Sm2V2O3S2 (space group I4/mmm) by DFT (r2SCAN) (remark: 4f moments left out) => total magnetic moment 0.00 μB/formula unit
RuAu3P3 (space group P-31m) by r2SCAN+rVV10 => magnetic moment 0.00 μB per formula unit
BaMn4O8 (space group I4/m) by DFT (r2SCAN) => magnetic moment 0.00 μB/formula unit
Z-phase CrNbN by DFT (r2SCAN) => total magnetic moment per formula unit 0.00 μB